Q: What does DFT (PBEsol) give for NbNi2Si3 (niobium nickel silicide) (space group P-4m2, tetragonal)?
A: The calculated band gap is 0.00 eV.

Task: estimate the hybrid DFT (HSE06) result for AgLi2LaP2 (silver lithium lanthanum phosphide) (space group P-3m1, trigonal) (under uniaxial strain of -1.5% in the [0001] direction).
Answer: calculated band gap 0.83 eV

Task: estimate the r²SCAN+rVV10 result for ordered Mg0.5Hg0.5Se (space group P1, triclinic).
Answer: calculated band gap 1.33 eV

Q: What does hybrid DFT (HSE06) give for KAuTe (potassium gold telluride) (space group Pmma, orthorhombic)?
A: The calculated band gap is 1.25 eV.

Q: What does rVV10 give for SbNO (space group Cc, monoclinic)?
A: The calculated band gap is 0.94 eV.

Q: What does G0W0 with spin-orbit coupling give for ordered Hf0.875Zr0.125O2 (space group P-42m, tetragonal)?
A: The calculated band gap is 6.71 eV.

Q: What does HSE06+D3(BJ) give for Al3Se2S (space group P3m1, trigonal)?
A: The calculated band gap is 1.82 eV.

Q: What does hybrid DFT (HSE06) give for SrMgPd2Si2 (strontium magnesium palladium silicide) (space group P-3m1, trigonal)?
A: The calculated band gap is 0.00 eV.

Task: estimate the M08-SO result for zinc selenide (space group Cmc21, orthorhombic).
Answer: calculated band gap 3.95 eV
Measurements on ZnSe (F-43m) find a band gap of 2.7 eV (bulk).

Q: What does DFT (r2SCAN) give for Rb3PO3S (space group R3c, rhombohedral)?
A: The calculated band gap is 3.97 eV.

Q: What does hybrid DFT (HSE06) give for Ag3PdBr8 (silver palladium bromide) (space group R-3m, rhombohedral)?
A: The calculated band gap is 0.00 eV.

Q: What does DFT (r2SCAN) give for LiCr2Se4 (lithium chromium selenide) (space group P2/m, monoclinic)?
A: The calculated band gap is 0.00 eV.

Task: estimate the r²SCAN+U result for Cu2Mn3O8 (copper manganese oxide) (space group C2/m, monoclinic).
Answer: calculated band gap 0.77 eV

Task: estimate the r²SCAN+D3(BJ) result for LaAuSi (lanthanum gold silicide) (space group Pmmm, orthorhombic).
Answer: calculated band gap 0.00 eV

Task: estimate the hybrid DFT (HSE06) result for a randomly mixed alloy of LuVxNi1−xO3 (x = 0.75) (space group Pnma, orthorhombic).
Answer: calculated band gap 1.67 eV

Task: estimate the hybrid DFT (HSE06) result for the (110) surface of Li-Nb-Os-Sn compound LiNbOsSn (space group F-43m, cubic) (slab thickness = 6.7 Å).
Answer: calculated band gap 0.00 eV

Task: estimate the hybrid DFT (HSE06) result for CrLiPO4 (space group P21/m, monoclinic).
Answer: calculated band gap 4.23 eV

Q: What does sX-LDA give for Ta3Pt (space group Cmmm) (at 8 GPa)?
A: The calculated band gap is 0.00 eV.
When Ta3Pt (A15, Pm-3n) at ambient pressure is measured, the band gap is 0 eV (a metal, no gap).

Q: What does DFT (r2SCAN) give for Mg2MoN3 (magnesium molybdenum nitride) (space group Cmcm, orthorhombic)?
A: The calculated band gap is 0.00 eV.

Task: estimate the hybrid DFT (HSE06) result for the Hf-Zr-Ru compound HfZr2Ru3 (space group P4/mmm, tetragonal) (under uniaxial strain of -3% in the [001] direction).
Answer: calculated band gap 0.00 eV

Q: What does hybrid DFT (HSE06) give for the Mg-Ti-Ru compound MgTi3Ru4 (space group R-3m, rhombohedral)?
A: The calculated band gap is 0.00 eV.

Q: What does DFT (LDA) give for niobium digermanide (space group I4/mmm, tetragonal) (lattice parameters set to VGe2 values)?
A: The calculated band gap is 0.00 eV.
As measured, unstrained NbGe2 (phase not stated) has a band gap of 0 eV (metallic, no gap).

Q: What does hybrid DFT (HSE06) give for the Mg-Pt-Zn compound Mg3Pt3Zn2 (space group Immm, orthorhombic)?
A: The calculated band gap is 0.00 eV.

Q: What does r²SCANh give for IrSiTe (space group P21/c, monoclinic)?
A: The calculated band gap is 1.61 eV.

Task: estimate the hybrid DFT (HSE06) result for ordered Si0.5Ge0.5 (space group P-3m1, trigonal).
Answer: calculated band gap 0.77 eV
As measured, Si0.5Ge0.5 (alloy, amorphous) has an optical gap of 1.45 eV (film, hydrogenated a-Si,Ge:H, about 50 at.% Ge, glow discharge, Tauc plot).

Q: What does r²SCAN0 give for ordered Sr0.5Ca0.5HfN2 (space group P4mm, tetragonal)?
A: The calculated band gap is 3.77 eV.

Q: What does hybrid DFT (HSE06) give for MgGe2 (magnesium germanide) (space group P42/mnm, tetragonal)?
A: The calculated band gap is 0.00 eV.

Task: estimate the hybrid DFT (HSE06) result for orthorhombic perovskite MgTiO3 (space group Pnma).
Answer: calculated band gap 3.99 eV
Experiment gives MgTiO3 (R-3) a band gap of 3.7 eV (298 K).

Q: What does HSE06+D3(BJ) give for C10H8Br2Cl2Sb2Pt (space group P-1, triclinic)?
A: The calculated band gap is 0.71 eV.

Task: estimate the vdW-DF3-opt1 result for sulfur (space group Cmcm, orthorhombic).
Answer: calculated band gap 0.98 eV
As measured, S (Fddd) has a band gap of 2.5 eV.

Q: What does hybrid DFT (HSE06) give for Ni5HfO10B2 (space group Pnma, orthorhombic)?
A: The calculated band gap is 4.55 eV.

Q: What does hybrid DFT (HSE06) give for C8H34Co4N4O18P6 (space group P-1, triclinic)?
A: The calculated band gap is 5.21 eV.